compound  symmetry  functional  Drude plasma frequency [eV]  Fermi velocity vF (rms) [×10⁵ m/s]  interconnect figure of merit ρλ [×10⁻¹⁶ Ω m²]  minimum plasma energy ħω_p [eV]  largest principal plasma frequency [eV]  ρλ product along the best axis [×10⁻¹⁶ Ω m²]
Y₂Pd₂Cu  C2/m, no. 12  r²SCAN  3.55  4.42  18.7  3.10  3.80  16.0
Mg₂Cu₂In  C2/m, no. 12  r²SCAN  6.55  10.4  12.6  5.30  7.72  9.57
YMn₃Ni₂  Cmmm, no. 65  r²SCAN  2.63  2.65  21.1  2.24  3.18  14.9
Rb₃Au₇  Cmmm, no. 65  r²SCAN  3.36  7.76  35.7  2.46  4.51  20.4